Computed values

cubic Mg-Hf-Ir-In compound MgHfIrIn (F-43m, cubic); SevenNet-0 (machine-learned potential); volume of the conventional unit cell: 300.4 Å³; number of formula units Z: 4; volume per atom: 18.77 Å³
monoclinic V2Rb3O2F7 (C2/c, monoclinic); PBE+U; volume of the conventional unit cell (56 atoms): 987.3 Å³
orthorhombic cesium molybdenum oxide (CsMo2O6) (Cmmm, orthorhombic); r2SCAN meta-GGA; volume of the conventional unit cell (Z = 2): 270.9 Å³
Sr2ZnAl7 (P4mm); r2SCAN meta-GGA; volume of the conventional unit cell: 215.7 Å³; number of atoms in the cell: 10